At the r²SCAN level, white tin (Sn) (at 1.5 gigapascals) shows a density of states N(E) averaged over approximately E$_F$ ± 0.2 eV of 0.434 states/eV per atom and a mean magnitude of the group velocity on the Fermi surface of 13.50 10⁵ m/s.